Formula & Space group & Theory & Result \\
\hline
C$_{14}$H$_{30}$N$_{2}$O$_{14}$ & P$\bar{1}$ & r²SCAN+rVV10 & elastic constant (C45) 0.5 GPa; elastic constant (C46) 0.7 GPa; elastic constant (C56) 2.4 GPa \\
Pt$_{3}$Pd$_{4}$Mn$_{2}$ & C2/m & DFT (r2SCAN) & elastic constant (C44) 88.2 GPa; elastic constant (C55) 57.6 GPa; elastic constant (C66) 99.2 GPa; elastic constant (C15) 25.2 GPa; elastic constant (C25) -3.4 GPa; elastic constant (C35) -29.7 GPa \\
Al$_{24}$Pt$_{9}$Er$_{4}$ & P$\bar{1}$ & DFT (r2SCAN) & elastic constant (C24) -1.0 GPa; elastic constant (C25) 0.0 GPa; elastic constant (C26) -1.3 GPa; elastic constant (C34) -0.4 GPa; elastic constant (C35) 0.5 GPa; elastic constant (C36) -1.4 GPa \\
Cs$_{2}$CrN$_{5}$O$_{15}$ & P3$_{2}$21 & r²SCAN+U & elastic constant (C11) 30.2 GPa; elastic constant (C12) 13.3 GPa; elastic constant (C13) 8.9 GPa; elastic constant (C33) 12.1 GPa; elastic constant (C44) 3.7 GPa; elastic constant (C14) 0.6 GPa \\
C10H18N2O6Zn2 & P21/c & r²SCAN+rVV10 & elastic constant (C44) 11.3 GPa; elastic constant (C55) 10.8 GPa; elastic constant (C66) 12.5 GPa; elastic constant (C15) 9.5 GPa; elastic constant (C25) 1.9 GPa; elastic constant (C35) -1.3 GPa \\
Rh$_{2}$MgTe & P4/mmm & DFT (r2SCAN) & elastic constant (C11) 202 GPa; elastic constant (C12) 107 GPa; elastic constant (C13) 125 GPa; elastic constant (C33) 198 GPa; elastic constant (C44) 48.3 GPa; elastic constant (C66) 88.9 GPa \\
Al$_{2}$BaSiS$_{6}$ & P1 & DFT (r2SCAN) & elastic constant (C24) 2.1 GPa; elastic constant (C25) 2.3 GPa; elastic constant (C26) -8.2 GPa; elastic constant (C34) -2.5 GPa; elastic constant (C35) 6.4 GPa; elastic constant (C36) 2.2 GPa \\
ScMgPd2Ga2 & P-3m1 & DFT (r2SCAN) & elastic constant (C11) 207 GPa; elastic constant (C12) 113 GPa; elastic constant (C13) 62.3 GPa; elastic constant (C33) 120 GPa; elastic constant (C44) 32.4 GPa; elastic constant (C14) 9.2 GPa \\
MgZrB2O6 & R-3, rhombohedral & DFT (r2SCAN) & elastic constant (C11) 319 GPa; elastic constant (C12) 102 GPa; elastic constant (C13) 84.9 GPa; elastic constant (C33) 199 GPa; elastic constant (C44) 71.1 GPa; elastic constant (C14) 24.0 GPa \\
CrIn$_{2}$BiS$_{6}$ & P2$_{1}$/m & r²SCAN+rVV10 & elastic constant (C11) 58.4 GPa; elastic constant (C12) 15.6 GPa; elastic constant (C13) 9.5 GPa; elastic constant (C22) 86.2 GPa; elastic constant (C23) 20.0 GPa; elastic constant (C33) 52.3 GPa \\
Mn3Cr2Nb(PO4)6 & P1 & r²SCAN+U & elastic constant (C11) 177 GPa; elastic constant (C12) 86.0 GPa; elastic constant (C13) 82.3 GPa; elastic constant (C22) 193 GPa; elastic constant (C23) 106 GPa; elastic constant (C33) 217 GPa \\
Zr$_{6}$CP$_{2}$ & C2/m & DFT (r2SCAN) & elastic constant (C44) 96.8 GPa; elastic constant (C55) 70.2 GPa; elastic constant (C66) 94.4 GPa; elastic constant (C15) -6.4 GPa; elastic constant (C25) 1.8 GPa; elastic constant (C35) 5.9 GPa \\
Mg2MnRhAs2 & Ibam & DFT (r2SCAN) & elastic constant (C11) 151 GPa; elastic constant (C12) 72.6 GPa; elastic constant (C13) 48.8 GPa; elastic constant (C22) 163 GPa; elastic constant (C23) 55.7 GPa; elastic constant (C33) 144 GPa \\
ZnScY$_{2}$O & P4/mmm & DFT (r2SCAN) & elastic constant (C11) 185 GPa; elastic constant (C12) 31.9 GPa; elastic constant (C13) 53.9 GPa; elastic constant (C33) 173 GPa; elastic constant (C44) 68.3 GPa; elastic constant (C66) 53.0 GPa \\
AsF$_{5}$ (arsenic(V) fluoride) & I4/m & r²SCAN+rVV10 & elastic constant (C11) 24.0 GPa; elastic constant (C12) 10.8 GPa; elastic constant (C13) 10.0 GPa; elastic constant (C33) 239 GPa; elastic constant (C44) 21.0 GPa; elastic constant (C66) 15.6 GPa \\
Tl$_{11}$Cd$_{2}$Cs$_{5}$ & Amm2 & DFT (r2SCAN) & elastic constant (C44) 9.0 GPa; elastic constant (C55) 5.5 GPa; elastic constant (C66) 6.3 GPa \\
AlZrIr$_{2}$ & P4/mmm & DFT (r2SCAN) & elastic constant (C11) 393 GPa; elastic constant (C12) 107 GPa; elastic constant (C13) 166 GPa; elastic constant (C33) 382 GPa; elastic constant (C44) 93.8 GPa; elastic constant (C66) 80.2 GPa \\
Ga$_{4}$Zn$_{2}$La & Cmmm & DFT (r2SCAN) & elastic constant (C44) 35.3 GPa; elastic constant (C55) 16.6 GPa; elastic constant (C66) 49.4 GPa \\
ordered Mg$_{0.5}$Zn$_{0.5}$Te & Pna2$_{1}$ & r²SCAN+rVV10 & elastic constant (C44) 14.9 GPa; elastic constant (C55) 14.1 GPa; elastic constant (C66) 17.1 GPa \\
Cr$_{5}$InS$_{8}$ & P1 & DFT (r2SCAN) & elastic constant (C45) 0.5 GPa; elastic constant (C46) -1.1 GPa; elastic constant (C56) -6.5 GPa \\
WNb$_{2}$Ta$_{3}$ & Imma & DFT (r2SCAN) & elastic constant (C11) 282 GPa; elastic constant (C12) 162 GPa; elastic constant (C13) 183 GPa; elastic constant (C22) 295 GPa; elastic constant (C23) 160 GPa; elastic constant (C33) 283 GPa \\
Pd$_{4}$SrB & Pnma & DFT (r2SCAN) & elastic constant (C44) 33.3 GPa; elastic constant (C55) 59.9 GPa; elastic constant (C66) 33.2 GPa \\
Au$_{3}$RuLa$_{4}$ & Pm & DFT (r2SCAN) & elastic constant (C44) 17.4 GPa; elastic constant (C55) 18.8 GPa; elastic constant (C66) 24.5 GPa; elastic constant (C15) 2.6 GPa; elastic constant (C25) 1.4 GPa; elastic constant (C35) 1.5 GPa \\
CuLa$_{3}$ & Cmcm & DFT (r2SCAN) & elastic constant (C11) 51.3 GPa; elastic constant (C12) 14.5 GPa; elastic constant (C13) 22.6 GPa; elastic constant (C22) 53.0 GPa; elastic constant (C23) 26.3 GPa; elastic constant (C33) 52.8 GPa \\